Q: What does r²SCAN give for tetragonal YOF (temperature: 300 K)?
A: The frequency at 50% cumulative lattice thermal conductivity is 116 cm-1 and the frequency at 90% cumulative lattice thermal conductivity is 443 cm-1.

Q: What does r²SCAN give for VCo2Cu (Fm-3m)?
A: The atomic volume is 11.4 Å³ per atom.